Simulation summary

At the r2SCAN+rVV10 with HSE06 band edges level, P21/c As2Se3(010) on Fddd Sc2Te3(001) shows a VBO (As2Se3 − Sc2Te3) of -1.40 eV and a CBO (As2Se3 − Sc2Te3) of 0.24 eV.
At the r2SCAN+rVV10 with HSE06 band edges level, a film of TlErS2(0001) on KErS2(0001) (remark: 4f levels left out) shows a VBO (TlErS2 − KErS2) of 1.17 eV and a CBO (TlErS2 − KErS2) of -0.219 eV.
At the r2SCAN+rVV10 with HSE06 band edges level, a film of aluminum antimonide (110) on zirconium silicate (100) shows a VBO (AlSb − ZrSiO4) of 4.63 eV and a CBO (AlSb − ZrSiO4) of -0.301 eV.
According to r2SCAN+rVV10 with HSE06 band edges, a film of calcium fluoride (110) on HgCdTe2(100) [zincblende (110)] has a VBO (CaF2 − HgCdTe2) of -4.81 eV and a CBO (CaF2 − HgCdTe2) of 4.25 eV.
At the r2SCAN+rVV10 with HSE06 band edges level, a film of silver aluminum telluride (110) on BaMg2P2(0001), lattice match 2 shows a VBO (AgAlTe2 − BaMg2P2) of 0.184 eV and a CBO (AgAlTe2 − BaMg2P2) of 0.389 eV.
At the r2SCAN+rVV10 with HSE06 band edges level, R-3c Ga2O3(01-12) on Pnma YScO3(110) shows a VBO (Ga2O3 − YScO3) of -0.94 eV and a CBO (Ga2O3 − YScO3) of -2.61 eV.
At the r2SCAN+rVV10 with HSE06 band edges level, Cmcm SnSe(010) on Pbam PbZrO3(001) shows a VBO (SnSe − PbZrO3) of 2.05 eV and a CBO (SnSe − PbZrO3) of -0.995 eV.
At the r2SCAN+rVV10 with HSE06 band edges level, a film of aluminum tetraoxycarbide (110) on c-BN(111)B shows a VBO (Al4CO4 − BN) of -2.09 eV and a CBO (Al4CO4 − BN) of -2.67 eV.
According to r2SCAN+rVV10 with HSE06 band edges, a film of indium arsenide (100) on TiPtGe(100), lattice match 3 has a VBO (InAs − TiPtGe) of 0.409 eV and a CBO (InAs − TiPtGe) of -0.804 eV.
At the r2SCAN+rVV10 with HSE06 band edges level, a film of cubic zirconia(110) on rubidium manganese fluoride (110) shows a VBO (ZrO2 − RbMnF3) of -0.232 eV and a CBO (ZrO2 − RbMnF3) of -0.723 eV.
According to r2SCAN+rVV10 with HSE06 band edges, P4/nmm LaOBr(001) on F-43m GaAs(110) has a VBO (LaOBr − GaAs) of -2.52 eV and a CBO (LaOBr − GaAs) of 1.20 eV.
At the r2SCAN+rVV10 with HSE06 band edges level, a film of InGaP2(112) [zincblende (110)] on ScPtSb(110) shows a VBO (InGaP2 − ScPtSb) of -1.09 eV and a CBO (InGaP2 − ScPtSb) of -0.08 eV.
At the r2SCAN+rVV10 with HSE06 band edges level, a film of silicon(110) on cubic lanthanum aluminate (110), lattice match 2 shows a VBO (Si − LaAlO3) of 4.24 eV and a CBO (Si − LaAlO3) of 0.488 eV. When the interface of LaAlO3 with Si is measured, the conduction band offset is 2.4 eV (LaAlO3's edge is the higher). When the interface of Si with LaAlO3 (amorphous) is measured, the valence band offset is 3.2 eV (Si's edge is the higher).
According to r2SCAN+rVV10 with HSE06 band edges, a film of SrCaSi(100) on magnesium dititanate (001) has a VBO (SrCaSi − MgTi2O5) of 3.68 eV and a CBO (SrCaSi − MgTi2O5) of 0.07 eV.
According to r2SCAN+rVV10, a film of copper gallium diselenide (103) on copper indium diselenide (103), lattice match 2 (remark: not checked against measurements) has a VBO (CuGaSe2 − CuInSe2) of 0.01 eV and a CBO (CuGaSe2 − CuInSe2) of 0.56 eV.
According to r2SCAN+rVV10 with HSE06 band edges, a film of beryllium oxide (10-10) on zinc germanium nitride (100) has a VBO (BeO − ZnGeN2) of -1.95 eV and a CBO (BeO − ZnGeN2) of 4.38 eV.
At the r2SCAN+rVV10 with HSE06 band edges level, a film of cesium hydride (100) on beryllium oxide (10-10) shows a VBO (CsH − BeO) of 2.07 eV and a CBO (CsH − BeO) of -4.30 eV.
At the r2SCAN+rVV10 with HSE06 band edges level, a film of rubidium telluride (111) on AlInN2(100) [wurtzite (11-20)] shows a VBO (Rb2Te − AlInN2) of -0.155 eV and a CBO (Rb2Te − AlInN2) of -0.149 eV.
At the r2SCAN+rVV10 with HSE06 band edges level, a film of calcium oxide (100) on lead fluorobromide (001) shows a VBO (CaO − PbBrF) of 2.42 eV.
At the r2SCAN+rVV10 with HSE06 band edges level, a film of sodium bromide (100) on Mg2NF(001) shows a VBO (NaBr − Mg2NF) of -1.89 eV and a CBO (NaBr − Mg2NF) of -0.229 eV.
At the r2SCAN+rVV10 with HSE06 band edges level, P-3m1 HfS2(0001) on R-3m Sb2Te3(0001) shows a VBO (HfS2 − Sb2Te3) of -1.82 eV and a CBO (HfS2 − Sb2Te3) of -0.185 eV.
At the r2SCAN+rVV10 with HSE06 band edges level, a film of strontium titanate (110) on phosphorus(010) shows a VBO (SrTiO3 − P) of -3.17 eV and a CBO (SrTiO3 − P) of -0.23 eV.
According to r2SCAN+rVV10 with HSE06 band edges, P4/nmm SnO(001) on Fm-3m CsF(100) has a VBO (SnO − CsF) of 2.63 eV and a CBO (SnO − CsF) of -4.47 eV.
According to r2SCAN+rVV10 with HSE06 band edges, a film of germanium selenide (001) on cubic cadmium selenide (110) has a VBO (GeSe − CdSe) of 1.21 eV and a CBO (GeSe − CdSe) of 1.15 eV.